Calculated properties

DFT-r2SCAN predicts that AuZn7Ge8As12P4 (P1) has a formation energy of -0.2 eV/atom. DFT-r2SCAN gives a random solid solution of Al0.923B0.077As (F-43m, No. 216) a formation energy of -0.5 eV/atom. r²SCAN+rVV10 predicts that ZrTa2VS8 (P2/m) (remark: doubtful: it includes the strain energy of another functional's geometry) has a formation energy of -1.4 eV/atom. DFT-r2SCAN gives CaWON2 (Pmc21) a formation energy of -1.6 eV/atom.